MACE-MPA-0 (machine-learned potential) gives HgCoC4N4Se3S (space group P1) a unit cell volume (Z = 1) of 328.4 Å³.